Simulation summary

Q: What does r2SCAN+U give for SrY2NiO5 (Pnma)?
A: The formation energy is -3.12 eV per atom.